Computed values

Compound  Symmetry  Method  Result
C1 Ge1 Si2  R3m  MACE-MPA-0 (machine-learned potential)  conventional cell volume (hexagonal axes, Z = 3) 178.1 Å³; volume per atom 14.84 Å³
Al5 Ga1 In5 O18 Sc1  Cm  r²SCAN  unit cell volume 706.8 Å³; number of atoms in the cell 60
Ta5NiP2  Ima2  r²SCAN  conventional cell volume (Z = 4) 484.8 Å³
B1 Co2 Ir1  Pnma  r²SCAN  cell volume V 165.1 Å³; number of formula units Z 4
C2 Nb1 Si1  P6₃mc  GGA-PBE  unit cell volume 99.47 Å³; number of formula units Z 2; volume per atom 12.43 Å³
tetragonal SrTiO₃  -  MACE-MPA-0+D3(BJ) (machine-learned potential)  unit cell volume 240.0 Å³; number of atoms in the cell 20
Mg3 Zr2  R3̄m  EAM (force field)  unit cell volume (hexagonal axes, Z = 3) 338.6 Å³
Al2PSb  I-42d  r²SCAN  volume of the conventional unit cell 393.0 Å³; number of atoms in the cell 16
Mo5 Ta1 W2  I4/mmm  mBEEF  conventional cell volume (Z = 2) 249.5 Å³
TaPt3  Pmmn  r²SCAN  conventional cell volume 125.1 Å³; number of atoms in the cell 8; volume per atom 15.64 Å³
La2 O12 Pb2 W2 Zn1  R3̄  MACE-MPA-0+D3(BJ) (machine-learned potential)  unit cell volume (hexagonal axes, 57 atoms) 764.2 Å³; volume per atom 13.41 Å³
Li2 Na2 P2 Sr1  R3̄m  GGA-PBEsol  cell volume V (hexagonal axes, Z = 3) 429.7 Å³; volume per atom 20.46 Å³